Calculated properties

A random alloy of Cu₂HgSnTe₃.₆S₀.₄ (I-42m) was studied in r2SCAN+rVV10, where its heat of formation equals -0.2 eV per atom.